According to r²SCAN, non-crystalline Ti₀.₅₇Nb₀.₄₃O₂.₂₁₅ (remark: a learned potential made the glass) has a total dielectric constant (electronic + ionic) of 27.476. At the r²SCAN level, non-crystalline Ge₂₁S₁₄Te₆₅ (remark: a learned potential made the glass) shows a total dielectric constant (electronic + ionic) of 25.414. At the r²SCAN level, amorphous Si77B23 oxynitride with 23% N (remark: a learned potential made the glass) shows a total dielectric constant (electronic + ionic) of 4.538. At the r²SCAN level, non-crystalline Si₀.₅₁Mg₀.₄₉O₁.₅₁ (remark: a learned potential made the glass) shows a total dielectric constant (electronic + ionic) of 6.978. According to r²SCAN, amorphous Si24Ta19Al6Te51 oxide (remark: a learned potential made the glass) has a total dielectric constant (electronic + ionic) of 13.227. According to r²SCAN, non-crystalline Si-H-N (30 at.% H and 30 at.% N, balance Si, 2.287 g/cm3) (remark: a learned potential made the glass) has a total dielectric constant (electronic + ionic) of 7.768. According to r²SCAN, a-Al2O3-Nb2O5 (molar ratio 56:44) (remark: a learned potential made the glass) has a total dielectric constant (electronic + ionic) of 13.121. According to r²SCAN, non-crystalline Al₀.₅₈Y₀.₃Hf₀.₁₂OxNy (N/(N+O) = 0.24) (remark: a learned potential made the glass) has a total dielectric constant (electronic + ionic) of 13.664. According to r²SCAN, amorphous Y69Si18La13 oxynitride with 25% N (remark: a learned potential made the glass) has a total dielectric constant (electronic + ionic) of 20.213. At the r²SCAN level, non-crystalline Sn₀.₇₅Zn₀.₁₄In₀.₁₁O₁.₈₀₅ (remark: a learned potential made the glass) shows a total dielectric constant (electronic + ionic) of 15.160. According to r²SCAN, amorphous Ti87Bi13 oxide (remark: a learned potential made the glass) has a total dielectric constant (electronic + ionic) of 33.8. At the r²SCAN level, non-crystalline Hf₀.₅₅Nb₀.₄₅O₂.₂₂₅ (remark: a learned potential made the glass) shows a total dielectric constant (electronic + ionic) of 22.129.